Calculations on tetragonal CsO2 with optB86b-vdW yield a spin moment at the O site of 0.33 μ_B.